Computed values

We ran r2SCAN+rVV10 on tetragonal ordered Na<sub>2</sub>Se<sub>0.5</sub>S<sub>0.5</sub> (I4<sub>1</sub>/amd) and found that its E<sub>hull</sub> is 3 meV per atom, its cohesive energy (E<sub>coh</sub>) is 2.98 eV per atom and its ρ<sub>calc</sub> is 2.33 g/cm3.
We ran r2SCAN+rVV10 on rhombohedral LaSrPS (R3m) and found that its E<sub>hull</sub> is 67 meV per atom, its cohesive energy (E<sub>coh</sub>) is 5.29 eV per atom and its ρ<sub>calc</sub> is 4.33 g/cm3.
When monoclinic PuRhCa<sub>2</sub>O<sub>6</sub> (P2<sub>1</sub>/c) is calculated with r2SCAN+U, the E<sub>hull</sub> is 53 meV per atom and the ρ<sub>calc</sub> is 6.86 g/cm3.
When CsPu3O9 (P-1) is calculated with r2SCAN+U, the E<sub>hull</sub> is 91 meV per atom and the ρ<sub>calc</sub> is 7.49 g/cm3.